First-principles data

* indium gallium fluoride (In2GaF6) (C2/m, #12): DFT (r2SCAN) width of the hyperbolic region 2.48 eV, avg. Im ε_inter for λ from 800 to 2500 nm 0.00
* Y-Pd-Pt-Al compound Y2Pd3PtAl4 (P-4m2, #115): DFT (r2SCAN) width of the hyperbolic region 0.00 eV, avg. Im ε_inter for λ from 800 to 2500 nm 32
* La-Rh-Pd compound LaRhPd (Imma, #74): DFT (r2SCAN) width of the hyperbolic region 0.00 eV, avg. Im ε_inter for λ from 800 to 2500 nm 38
* Li-Tl compound Li2Tl (Cmcm, #63): DFT (r2SCAN) width of the hyperbolic region 0.00 eV, avg. Im ε_inter for λ from 800 to 2500 nm 22
* tantalum diselenide (R-3m, #166): r²SCAN+rVV10 width of the hyperbolic region 0.58 eV, avg. Im ε_inter for λ from 800 to 2500 nm 13
* dysprosium platinum germanide (DyPt2Ge2) (I4/mmm, #139): DFT (r2SCAN) width of the hyperbolic region 0.00 eV, avg. Im ε_inter for λ from 800 to 2500 nm 29
* Ti-Pd-Pt compound Ti4PdPt (P4/mmm, #123): DFT (r2SCAN) width of the hyperbolic region 0.00 eV, avg. Im ε_inter for λ from 800 to 2500 nm 38
* Sr-Au-In compound Sr3Au4In (Immm, #71): DFT (r2SCAN) width of the hyperbolic region 0.00 eV, avg. Im ε_inter for λ from 800 to 2500 nm 17